## ThPdP2 in I-4m2, #119
r2SCAN results
energy above the convex hull: 4 meV atom⁻¹
cohesive energy per atom: 5.37 eV/atom
DOS at E_F: 0.27 per eV per atom
band value of the electronic specific heat coefficient: 2.52 mJ/(mol K²)
density: 8.39 g/cm^3
formation energy with SOC: -1.162 eV/atom

## Co3CuNi in Cm, #8
PBEsol+DMFT results
Sommerfeld coefficient: 111.45 mJ/(mol K²)